Computed values

According to GW (G0W0@r²SCAN), AcOBr (space group P4/nmm) has a calculated minimum direct band gap of 6.39 eV, a Z_VBM of 0.79, a quasiparticle weight at the conduction band minimum of 0.85, a calculated E_g (with SOC) of 6.21 eV and a calculated min. direct gap (incl. SOC) of 6.21 eV.

At the r²SCAN level, Ba₂SmCu₃O₆ (space group P4/mmm) shows a K of 95.9 GPa.